[r²SCAN] AcCrPoO6 (space group P-31c): mean Cr spin magnetic moment including the spin polarization it induces = 2.79 μ_B
[GGA-PBEsol] In5Ga2As2Sb5 (space group R3m), at 1 GPa: cell volume per atom = 30.5 Å³ per atom
[HSE] Ba2Sb (space group I4/mmm), -1.5% uniaxial strain along [110], other dimensions held (remark: doubtful): electronic density of states near the Fermi level (within about 0.2 eV) = 0.384 states/eV per atom
[r²SCAN] FeRhIr2 (space group I4/mmm): interband contribution to ε_2 at 0.5 eV = 115, interband contribution to ε_2 at 0.75 eV = 112, interband contribution to ε_2 at 1 eV = 75, interband contribution to ε_2 at 1.25 eV = 59, interband contribution to ε_2 at 1.5 eV = 51, interband contribution to ε_2 at 2 eV = 42